Simulation summary

Hf2FeAl in P4/mmm; r2SCAN meta-GGA; D(EF): 0.49 per eV per atom
inverse spinel Mg2SnO4 in Imma; DFT (PBEsol); lowest Γ-point phonon frequency excluding acoustic modes (imaginary reported as negative): 116.6 cm⁻¹; directionally averaged lattice thermal conductivity κL at 300 K: 21.60 W m⁻¹ K⁻¹; mean phonon thermal conductivity κph at 300 K, excluding phonon-isotope scattering: 22.40 W m⁻¹ K⁻¹
SrCu2In4 in Pnma; r2SCAN meta-GGA; ⟨V_Bader⟩(Sr): 18.9 Å3; ⟨V_Bader⟩(Cu): 18.4 Å3; ⟨V_Bader⟩(In): 24.6 Å3
LaPtPdIn in R3m; PET-OMat-S (machine-learned potential); lowest Γ-point phonon frequency excluding acoustic modes (imaginary reported as negative): 69.15 cm⁻¹
Ru4Ni2Al5Ga in I4/mmm; PET-OMat-S (machine-learned potential); atomic volume: 13.2 Å^3/atom
MgMn4O8 in Pc; r2SCAN+U; elastic constant C44: 76.4 GPa; elastic constant C55: 77.5 GPa; elastic constant C66: 40.0 GPa; elastic constant C15: -5.8 GPa; elastic constant C25: -0.6 GPa; elastic constant C35: -0.9 GPa
NiPd3Zn4As4 in P-43m; HSEsol; calculated E_gap: 0.00 eV
LaPdSn2 in Cmcm; r2SCAN meta-GGA; bare Drude plasma energy: 4.12 eV; minimum unscreened plasma energy over polarizations: 3.08 eV; energy of the lowest plasmon mode: 12.46 eV; absorptance averaged over the solar spectrum in the opaque limit: 46 %; daylight transmission at 10 nm thickness: 29 %; width of the hyperbolic region: 0.00 eV
Ca4UN4 in C2/m; r2SCAN shifted to the HSE06 gap; index of refraction at 589 nm along a principal axis tilted 6° from b: 2.45; principal index of refraction at λ = 589 nm with vibration direction 13° from c: 2.63; n (λ = 589 nm, E at 43° to a): 2.83
CuInZrS3 in Cmcm, electron carriers; r2SCAN+SOC (remark: The undoped crystal's own electrons and holes change the coefficient by 10 μV/K or more up to 10¹⁸ per cm³ at 600 K and up to 10¹⁹ at 900 K, and the second set's often at heavier doping and lower temperature too. Those values hang on the gap, and on giving electrons and holes the same relaxation time. r2SCAN usually makes a gap too narrow. HSE06 gives these bands a gap of 1.14 eV); absolute Seebeck coefficient S(T = 300 K) at doping level N = 1e+18 cm⁻³: -568 μV K⁻¹; absolute Seebeck coefficient S(T = 300 K) at doping level N = 1e+19 cm⁻³: -374 μV K⁻¹; absolute Seebeck coefficient S(T = 300 K) at doping level N = 1e+20 cm⁻³: -201 μV K⁻¹; absolute Seebeck coefficient S(T = 300 K) at doping level N = 1e+21 cm⁻³: -52 μV K⁻¹
SnGeS2 in Pmn21; rev-vdW-DF2; mass density: 4.67 g/cm³; energy above the convex hull of competing phases: 8 meV atom⁻¹
V11Co in Immm; r2SCAN meta-GGA; μ_0M_s: 0.048 T; electron spin polarisation at εF: -3 %